Simulation summary

PBEsol gives Hf2NbRh6Zn3 (Immm) (-2.25% uniaxial strain along [010], other dimensions held) (remark: without LO-TO splitting) an ω_max(Γ) of 236 1/cm.
r2SCAN gives Ba2Sr3CaMg2Si4O16 (Pm) (remark: has imaginary modes; without LO-TO splitting) an ω_max(Γ) of 1020 1/cm.
optB88-vdW predicts that CdAlSbSe (R3m) (ε_biax = -3% in the (0001) plane, all other strains zero) (remark: without LO-TO splitting) has an ω_max(Γ) of 349 1/cm.
PBEsol predicts that Sr2Ag (Pnnm) (at 2 GPa) (remark: without LO-TO splitting) has an ω_max(Γ) of 146 1/cm.
PET-OMAD-S (machine-learned potential) predicts that Zn3Se2Te (P31m) (remark: without LO-TO splitting) has an ω_max(Γ) of 225 1/cm.
r2SCAN predicts that ScGaAlN3 (Imm2) (remark: without LO-TO splitting) has an ω_max(Γ) of 653 1/cm.
PET-OMat-S (machine-learned potential) gives Hf3Co2Cu (P4/mmm) (remark: without LO-TO splitting) an ω_max(Γ) of 171 1/cm.
PET-OMat-S (machine-learned potential) gives SrAg5 (F-43m) (remark: without LO-TO splitting) an ω_max(Γ) of 202 1/cm.
PBEsol predicts that PtNi (R-3m) ((11-20) biaxial strain, ε = -1%) (remark: without LO-TO splitting) has an ω_max(Γ) of 272 1/cm.
PBEsol predicts that stibnite (Sb2S3) (remark: without LO-TO splitting) has an ω_max(Γ) of 324 1/cm.
r2SCAN predicts that La2BeO4 (Pnma) (remark: without LO-TO splitting) has an ω_max(Γ) of 759 1/cm.
PET-OMat-S+D3(BJ) (machine-learned potential) gives SiSSe (C2/m) (at 3 GPa) (remark: without LO-TO splitting) an ω_max(Γ) of 575 1/cm.
PBEsol gives In4AsSb3 (Pmm2) (remark: without LO-TO splitting) an ω_max(Γ) of 202 1/cm.
r2SCAN+U predicts that Ag3CoF6 (P21/c) (remark: without LO-TO splitting) has an ω_max(Γ) of 488 1/cm.
PBEsol predicts that Cd2Mg3ZnO6 (P1) (remark: without LO-TO splitting) has an ω_max(Γ) of 549 1/cm.
HSE06 predicts that Lu2PdAg (P4/mmm) (uniaxial [110] strain of +1%) (remark: without LO-TO splitting) has an ω_max(Γ) of 126 1/cm.